{"compound": "Ce2Te7O17Cl2", "space_group": "P2/c", "method": "r2SCAN shifted to the HSE06 gap", "direct-transition absorption onset at α = 1 × 10⁴ cm⁻¹ [eV]": 2.87, "calculated offset of the absorption onset above the band gap [eV]": 0.12, "direct-transition absorption onset at α = 10 × 10⁴ cm⁻¹ [eV]": 3.19, "direct absorption coefficient at 589 nm [per μm]": 0.00, "ideal solar cell efficiency for a 0.5 μm thick absorber with direct absorption only [%]": 6.2}
{"compound": "Na2Hg(CO3)2", "space_group": "R-3", "method": "r2SCAN shifted to the HSE06 gap", "direct-transition absorption onset at α = 1 × 10⁴ cm⁻¹ [eV]": 4.17, "calculated offset of the absorption onset above the band gap [eV]": 0.78, "direct-transition absorption onset at α = 10 × 10⁴ cm⁻¹ [eV]": 4.77, "direct absorption coefficient at 589 nm [per μm]": 0.00, "ideal solar cell efficiency for a 0.5 μm thick absorber with direct absorption only [%]": 0.0}
{"compound": "RhYSr3O6", "space_group": "R-3c, rhombohedral", "method": "r2SCAN shifted to the HSE06 gap", "direct-transition absorption onset at α = 1 × 10⁴ cm⁻¹ [eV]": 4.19, "calculated offset of the absorption onset above the band gap [eV]": 0.11, "direct-transition absorption onset at α = 10 × 10⁴ cm⁻¹ [eV]": 4.41, "direct absorption coefficient at 589 nm [per μm]": 0.00, "ideal solar cell efficiency for a 0.5 μm thick absorber with direct absorption only [%]": 0.0}
{"compound": "ThTlSe2Cl", "space_group": "P21/m, monoclinic", "method": "r2SCAN+rVV10 shifted to the HSE06 gap", "direct-transition absorption onset at α = 1 × 10⁴ cm⁻¹ [eV]": 3.10, "calculated offset of the absorption onset above the band gap [eV]": 0.44, "direct-transition absorption onset at α = 10 × 10⁴ cm⁻¹ [eV]": 3.50, "direct absorption coefficient at 589 nm [per μm]": 0.00, "ideal solar cell efficiency for a 0.5 μm thick absorber with direct absorption only [%]": 3.5}
{"compound": "NaLi2LaCl6", "space_group": "R3", "method": "r2SCAN shifted to the HSE06 gap", "direct-transition absorption onset at α = 1 × 10⁴ cm⁻¹ [eV]": 6.63, "calculated offset of the absorption onset above the band gap [eV]": 0.11, "direct-transition absorption onset at α = 10 × 10⁴ cm⁻¹ [eV]": 6.74, "direct absorption coefficient at 589 nm [per μm]": 0.00, "ideal solar cell efficiency for a 0.5 μm thick absorber with direct absorption only [%]": 0.0}
{"compound": "C7H11MnN2O4P", "space_group": "P21, monoclinic", "method": "r2SCAN+rVV10 shifted to the HSE06 gap", "direct-transition absorption onset at α = 1 × 10⁴ cm⁻¹ [eV]": 3.29, "calculated offset of the absorption onset above the band gap [eV]": 0.04, "direct-transition absorption onset at α = 10 × 10⁴ cm⁻¹ [eV]": 6.09, "direct absorption coefficient at 589 nm [per μm]": 0.00, "ideal solar cell efficiency for a 0.5 μm thick absorber with direct absorption only [%]": 1.1}
{"compound": "Sr2CdZnO2S2", "space_group": "P3m1", "method": "r2SCAN shifted to the HSE06 gap", "direct-transition absorption onset at α = 1 × 10⁴ cm⁻¹ [eV]": 3.24, "calculated offset of the absorption onset above the band gap [eV]": 0.04, "direct-transition absorption onset at α = 10 × 10⁴ cm⁻¹ [eV]": 4.16, "direct absorption coefficient at 589 nm [per μm]": 0.00, "ideal solar cell efficiency for a 0.5 μm thick absorber with direct absorption only [%]": 2.5}
{"compound": "GaSr2BaO4F", "space_group": "I4/mcm, tetragonal", "method": "r2SCAN shifted to the HSE06 gap", "direct-transition absorption onset at α = 1 × 10⁴ cm⁻¹ [eV]": 5.88, "calculated offset of the absorption onset above the band gap [eV]": 0.15, "direct-transition absorption onset at α = 10 × 10⁴ cm⁻¹ [eV]": 6.56, "direct absorption coefficient at 589 nm [per μm]": 0.00, "ideal solar cell efficiency for a 0.5 μm thick absorber with direct absorption only [%]": 0.0}
{"compound": "Tm2Te4SO14", "space_group": "P-1", "method": "r2SCAN shifted to the HSE06 gap", "remark": "4f levels left out", "direct-transition absorption onset at α = 1 × 10⁴ cm⁻¹ [eV]": 4.99, "calculated offset of the absorption onset above the band gap [eV]": 0.12, "direct-transition absorption onset at α = 10 × 10⁴ cm⁻¹ [eV]": 5.27, "direct absorption coefficient at 589 nm [per μm]": 0.00, "ideal solar cell efficiency for a 0.5 μm thick absorber with direct absorption only [%]": 0.0}
{"compound": "RbC4O3SF9", "space_group": "P21/c", "method": "r2SCAN+rVV10 shifted to the HSE06 gap", "direct-transition absorption onset at α = 1 × 10⁴ cm⁻¹ [eV]": 7.90, "calculated offset of the absorption onset above the band gap [eV]": 0.32, "direct-transition absorption onset at α = 10 × 10⁴ cm⁻¹ [eV]": 8.21, "direct absorption coefficient at 589 nm [per μm]": 0.00, "ideal solar cell efficiency for a 0.5 μm thick absorber with direct absorption only [%]": 0.0}
{"compound": "AgPb2Cl5", "space_group": "C2/c", "method": "r2SCAN+rVV10 shifted to the HSE06 gap", "direct-transition absorption onset at α = 1 × 10⁴ cm⁻¹ [eV]": 3.96, "calculated offset of the absorption onset above the band gap [eV]": 0.45, "direct-transition absorption onset at α = 10 × 10⁴ cm⁻¹ [eV]": 4.59, "direct absorption coefficient at 589 nm [per μm]": 0.00, "ideal solar cell efficiency for a 0.5 μm thick absorber with direct absorption only [%]": 0.3}
{"compound": "TaY3O7", "space_group": "Cmcm, orthorhombic", "method": "r2SCAN shifted to the HSE06 gap", "direct-transition absorption onset at α = 1 × 10⁴ cm⁻¹ [eV]": 5.49, "calculated offset of the absorption onset above the band gap [eV]": 0.33, "direct-transition absorption onset at α = 10 × 10⁴ cm⁻¹ [eV]": 5.99, "direct absorption coefficient at 589 nm [per μm]": 0.00, "ideal solar cell efficiency for a 0.5 μm thick absorber with direct absorption only [%]": 0.0}
{"compound": "C8H11NO3S2", "space_group": "P-1, triclinic", "method": "r2SCAN+rVV10 shifted to the HSE06 gap", "direct-transition absorption onset at α = 1 × 10⁴ cm⁻¹ [eV]": 3.65, "calculated offset of the absorption onset above the band gap [eV]": 0.04, "direct-transition absorption onset at α = 10 × 10⁴ cm⁻¹ [eV]": 3.65, "direct absorption coefficient at 589 nm [per μm]": 0.00, "ideal solar cell efficiency for a 0.5 μm thick absorber with direct absorption only [%]": 0.7}
{"compound": "Mg2GaSbO6", "space_group": "R3", "method": "r2SCAN shifted to the HSE06 gap", "direct-transition absorption onset at α = 1 × 10⁴ cm⁻¹ [eV]": 4.61, "calculated offset of the absorption onset above the band gap [eV]": 0.15, "direct-transition absorption onset at α = 10 × 10⁴ cm⁻¹ [eV]": 5.24, "direct absorption coefficient at 589 nm [per μm]": 0.00, "ideal solar cell efficiency for a 0.5 μm thick absorber with direct absorption only [%]": 0.0}
{"compound": "KCmSe2", "space_group": "R-3m", "method": "r2SCAN+rVV10 shifted to the HSE06 gap", "direct-transition absorption onset at α = 1 × 10⁴ cm⁻¹ [eV]": 3.17, "calculated offset of the absorption onset above the band gap [eV]": 0.40, "direct-transition absorption onset at α = 10 × 10⁴ cm⁻¹ [eV]": 3.34, "direct absorption coefficient at 589 nm [per μm]": 0.00, "ideal solar cell efficiency for a 0.5 μm thick absorber with direct absorption only [%]": 2.7}
{"compound": "KHg2FeCl8", "space_group": "P-1", "method": "r2SCAN+U+rVV10 shifted to the HSE06 gap", "direct-transition absorption onset at α = 1 × 10⁴ cm⁻¹ [eV]": 2.97, "calculated offset of the absorption onset above the band gap [eV]": 0.12, "direct-transition absorption onset at α = 10 × 10⁴ cm⁻¹ [eV]": 3.32, "direct absorption coefficient at 589 nm [per μm]": 0.00, "ideal solar cell efficiency for a 0.5 μm thick absorber with direct absorption only [%]": 4.9}
{"compound": "SmSeCl", "space_group": "Pmmn", "method": "r2SCAN+rVV10 shifted to the HSE06 gap", "remark": "4f levels left out", "direct-transition absorption onset at α = 1 × 10⁴ cm⁻¹ [eV]": 3.68, "calculated offset of the absorption onset above the band gap [eV]": 0.47, "direct-transition absorption onset at α = 10 × 10⁴ cm⁻¹ [eV]": 3.79, "direct absorption coefficient at 589 nm [per μm]": 0.00, "ideal solar cell efficiency for a 0.5 μm thick absorber with direct absorption only [%]": 0.6}
{"compound": "PuBa2RbBr8", "space_group": "Pmmm, orthorhombic", "method": "r2SCAN+rVV10 shifted to the HSE06 gap", "direct-transition absorption onset at α = 1 × 10⁴ cm⁻¹ [eV]": 4.22, "calculated offset of the absorption onset above the band gap [eV]": 1.23, "direct-transition absorption onset at α = 10 × 10⁴ cm⁻¹ [eV]": 5.80, "direct absorption coefficient at 589 nm [per μm]": 0.00, "ideal solar cell efficiency for a 0.5 μm thick absorber with direct absorption only [%]": 0.2}
{"compound": "SnCaLi2Br6", "space_group": "R3, rhombohedral", "method": "r2SCAN+rVV10 shifted to the HSE06 gap", "direct-transition absorption onset at α = 1 × 10⁴ cm⁻¹ [eV]": 4.06, "calculated offset of the absorption onset above the band gap [eV]": 0.02, "direct-transition absorption onset at α = 10 × 10⁴ cm⁻¹ [eV]": 4.31, "direct absorption coefficient at 589 nm [per μm]": 0.00, "ideal solar cell efficiency for a 0.5 μm thick absorber with direct absorption only [%]": 0.0}